Simulation summary

Compound & Space group & Functional & S_vib(50 K) [J/(mol K)] & S_vib(100 K) [J/(mol K)] & S_vib(200 K) [J/(mol K)] & S_vib(298 K) [J/(mol K)] & S_vib(600 K) [J/(mol K)] & S_vib(1000 K) [J/(mol K)] \\
\hline
Ge3O4 & P42/mbc & r2SCAN & 9.8 & 35.0 & 91.0 & 139.3 & 245.0 & 330.4 \\
CuMnCr4Se8 & F-43m & r2SCAN & 42 & 148 & 332 & 459 & 694 & 872 \\
Ca9O2F14 & P-3 & r2SCAN & 25 & 132 & 385 & 585 & 988 & 1300 \\
CuRhSnSe4 & Imma & r2SCAN & 25.2 & 82.6 & 177.8 & 242.2 & 360.5 & 449.4 \\
Ag2MgSiSe3S & Cm & r2SCAN & 58.4 & 125.6 & 228.0 & 298.4 & 432.0 & 532.0 \\
YPd2B2C & I4/mmm & r2SCAN & 13.2 & 44.4 & 102.6 & 147.0 & 237.6 & 310.2 \\
CaAgInF6 & P42nm & r2SCAN & 37.8 & 96.3 & 198.0 & 272.7 & 419.4 & 531.0 \\
Cs2HAsO4·2H2O & P21/c & r2SCAN & 57 & 127 & 230 & 307 & 473 & 617 \\
half-Heusler HfIrSb & - & r2SCAN & 9.9 & 36.6 & 79.5 & 107.4 & 158.4 & 196.5 \\
YCuS2 & P2/m & r2SCAN & 12.4 & 40.4 & 90.4 & 125.6 & 192.4 & 242.8 \\
LiYS2 & R-3m & r2SCAN & 8.0 & 32.4 & 81.2 & 116.4 & 183.2 & 233.6 \\
ilmenite-type MnSnO3 & R-3 & r²SCAN+U & 5.5 & 23.0 & 63.5 & 98.5 & 174.5 & 235.5 \\